Computed values

GaN (11−20) covered by Cd (0001) by r2SCAN+rVV10 → interfacial distance 2.19 Å
Ru(0001) on ZrO2(−111) (baddeleyite structure) by r2SCAN+rVV10 → interfacial distance 1.85 Å
MgF2 (110) covered by Al (001) by r2SCAN+rVV10 → interfacial distance 1.91 Å
CuAu(101) on CaMoO4(001) (scheelite structure) by r2SCAN+rVV10 → interfacial distance 2.37 Å
Os(0001) on Ta2O5(100) (B-type pentoxide structure) by r2SCAN+rVV10 → interfacial distance 2.05 Å
TaN (100)–monolayer PdSe2 interface by r2SCAN+rVV10 (remark: the sheet didn't stay whole) → interlayer distance 2.54 Å, contact work function 3.14 eV, vacuum level change (sheet-covered minus bare surface) 1.94 eV
GaN (10−10) covered by Pt (111) by r2SCAN+rVV10 → interfacial distance 2.13 Å
corundum-structured Al2O3 (0001) covered by Cr (110) by r2SCAN+rVV10 → interfacial distance 2.06 Å